Calculations on CrSnSe₄ (C2/m, No. 12) with r²SCAN+rVV10 yield a shear modulus of 15.0 GPa, a Young's modulus of 40.2 GPa, a Poisson ratio of 0.34, a density of 5.76 g/cm³, a hydrostatic bulk modulus of 37.4 GPa and a universal anisotropy index of 3.8.

Calculations on Zr₂P₂O (C2/m, No. 12) (ε_biax = -1% in the (100) plane) with DFT (LDA) yield a calculated band gap of 0.0 eV.

With r²SCAN+rVV10, we obtain for P4₂/mnm MoO₂(001) with a Fm3̄m MgO(100) overlayer (remark: this method missed its lab check) a static permittivity of the film's bulk crystal along the normal of 9.38 and an electronic permittivity of the film's bulk crystal along the normal of 3.01.

With r²SCAN+rVV10, we obtain for a (112̄0)-oriented CuAu₃TeSe surface (R3m, No. 160) a surface ionization energy of 5.6 eV.

With DFT-PBEsol, we obtain for WHfSiGe3 (C2) a formation energy of -0.3 eV/atom.

With EAM (force field), we obtain for TiNi₄Pt (F4̄3m, No. 216) (under 10 GPa pressure) a volume of 12 Å³/atom.

Calculations on Ta₂Cr₃B₄ (P2₁/c, No. 14) with DFT-r2SCAN yield a colour CIELAB (L*) of 76, a colour CIELAB (a*) of 1, a colour CIELAB (b*) of 3 and a colour CIELAB (C*) of 3.

With DFT-r2SCAN, we obtain for K2Cu(CO3)(PO4) (P-1) a mean Bader charge (K) of 0.89 e, a mean Bader charge (Cu) of 1.33 e, a mean Bader charge (C) of 2.37 e, a mean Bader charge (P) of 3.84 e and a mean Bader charge (O) of -1.33 e.

Calculations on Fr₂LiGdI₆ (Fm3̄m, No. 225) with r²SCAN+rVV10 yield an electrons per atom (filled shells, Gd 5d) of 1.9, an electrons per atom (filled shells, Gd 4f) of 7.1, a band centre from the valence band top (filled shells, Gd 4f) of -4.54 eV, an electrons per atom (filled shells, I 5p) of 5.5 and a band centre from the valence band top (filled shells, I 5p) of -1.28 eV.

With DFT-r2SCAN, we obtain for Na₂PdSe₂ (Cmc2₁, No. 36) a rms displacement along one axis at 298 K (Na) of 0.156 Å, a rms displacement along one axis at 298 K (Pd) of 0.102 Å and a rms displacement along one axis at 298 K (Se) of 0.113 Å.

Calculations on Ir7In (Fm-3m) with PET-OMat-S (machine-learned potential) yield a lowest optical phonon at the zone centre (negative if imaginary) of 78.60 cm⁻¹.

Calculations on VAs (Cmcm) with DFT-r2SCAN yield a plasma frequency of 1.85 eV, a rms Fermi velocity of 1.89 ×10⁵ m/s, a resistivity times mean free path of 29.2 ×10⁻¹⁶ Ω m², a lowest plasma frequency of 1.56 eV, a highest plasma frequency of 2.07 eV and a resistivity times mean free path along best axis of 24.1 ×10⁻¹⁶ Ω m².

Calculations on Pd5Ag2Zn (I4/mmm) with DFT-r2SCAN yield an interband ε2 (3 eV) of 9.1 and an interband ε2 (5 eV) of 4.8.

Calculations on valence-band holes in β-magnesium orthosilicate with HSE06 with spin–orbit coupling yield a highest power factor over relaxation time (300 K) of 16 ×10¹⁰ W/(m K² s), a highest power factor over relaxation time (600 K) of 18 ×10¹⁰ W/(m K² s) and a highest power factor over relaxation time (900 K) of 18 ×10¹⁰ W/(m K² s).

With DFT-r2SCAN, we obtain for Sn-119 Mossbauer data on NiIrSn₂ (P3̄m1, No. 164) an isomer shift against CaSnO3 or SnO2 (Sn) of 1.74 mm/s, a quadrupole splitting (Sn) of -0.67 mm/s, a field gradient Vzz (Sn) of 8.06 ×10²¹ V/m² and a field gradient's asymmetry (Sn) of 0.00.

Calculations on In₂AlF₆ (C2/m, No. 12) with DFT-PBEsol yield an elastic Debye temperature of 335.1 K.

With DFT-r2SCAN, we obtain for the (100) surface of TaMo3B2C2 (Amm2) (ending in TaMoBC over Mo2BC) a work function of 4.1 eV.

Calculations on CoPd₅CuGaS₂ (I4̄m2, No. 119) (double counting: fixed, bands: pbesol, kelvin: 600) with PBEsol+DMFT at 600 K with a fixed double counting yield a magnetic ions' share of the states at the poorer edge of the gap by DMFT, taken as 0 if there is no gap or a wide band sets it of 0.00 %.

With DFT-r2SCAN, we obtain for Na₃TbBi₂S₆ (C2/m, No. 12) (remark: 4f levels left out) an energy above hull of 0.0 meV/atom, a density of 4.92 g/cm³ and a formation energy with spin-orbit coupling of -1.249 eV/atom.

With HSE06 with spin–orbit coupling, we obtain for Ag5(PO4)Te (P4/nmm) a undoped conductivity over relaxation time (900 K) of 0.0016 ×10¹⁸ per Ω m s.

With r²SCAN with HSE06 band edges, we obtain for Li on Ca's site in Ca3AlN3 (P21/c) (site 4e at 0.35 0.72 0.8) (remark: further charges may be stable) a unpaired electrons (charge 0) of 1 and a unpaired electrons (charge -1) of 0.00.

With PBEsol+DMFT at 600 K with a fixed double counting, paramagnetic, we obtain for YMnAl (Imma, No. 74) a paramagnet's gap by DMFT of 0.0 eV, a largest instantaneous local moment along one axis by DMFT of 3.47 μB and a paramagnet's largest lasting local moment along one axis by DMFT of 3.20 μB.

With PET-OMat-S (machine-learned potential), we obtain for Ni₇Pd₂ (P3̄1m, No. 162) a formation energy of 0.0 eV/atom.

With DFT-r2SCAN, we obtain for SrAl2(PO4)2F2 (P212121) an elastic constant (C44) of 41.1 GPa, an elastic constant (C55) of 81.1 GPa and an elastic constant (C66) of 90.6 GPa.